r2SCAN gives O₁₀P₂Tl₄U (P4₂/nmc, #137) an E_f of -2.18 eV atom⁻¹.
r2SCAN gives O₅Rb₆Zn₂ (C2/m, #12) an E_f of -1.36 eV atom⁻¹.